DFT results

Crystal & Symmetry & System & Theory & Result & expt. \\
\hline
hexagonal AgRb$_{3}$O & No. 194 & - & DFT-r2SCAN & magnetization M 0.00 μ_B/atom & - \\
cubic InP & No. 216 & +1.2% shear strain between [110] and [001] & DD-RSH-CAM & computed band gap E$_{g}$ 1.31 eV & InP (F-43m): band gap 1.3 eV (p-type) \\